First-principles data

Calculations on hexagonal Bi2Ge2Te5 with rev-vdW-DF2 yield a volume of the conventional unit cell of 281.2 Å³ and a number of atoms in the cell of 9.